{"formula": "Mg5Te4Se", "sg": "P3m1", "case": "Mg-site Al", "xc": "a hydrogen-like model (on r²SCAN+rVV10's band mass)", "remark": "a hydrogen-like estimate", "HSE06 donor charge transition level below the conduction band minimum [eV]": 0.09, "deepest defect transition level measured from the nearer of the VBM and CBM (HSE06) [eV]": 0.09}
{"formula": "ZnBeTe2", "sg": "I-42d", "case": "interstitial H", "xc": "the study of a defect in HSE06 (with r²SCAN+rVV10's lattice and size correction)", "HSE06 donor charge transition level below the conduction band minimum [eV]": 1.76, "defect acceptor ionization energy E_A − E_V calculated with HSE06 [eV]": 1.00, "deepest defect transition level measured from the nearer of the VBM and CBM (HSE06) [eV]": 1.00, "E_f(H_i⁺, E_F = E_VBM) from HSE06 referenced to H2(g) [eV]": 1.33}
{"formula": "CdMg3Te4", "sg": "P-4m2", "case": "Mg-site Cr", "xc": "the study of a defect in HSE06 (with r²SCAN+rVV10's lattice and size correction)", "HSE06 donor charge transition level below the conduction band minimum [eV]": 2.43, "defect acceptor ionization energy E_A − E_V calculated with HSE06 [eV]": 1.80, "deepest defect transition level measured from the nearer of the VBM and CBM (HSE06) [eV]": 0.97}